{"compound": "WO3", "space_group": "P-421m", "method": "r2SCAN meta-GGA", "maximum electronic contribution to the Pockels coefficient [pm/V]": 0.08}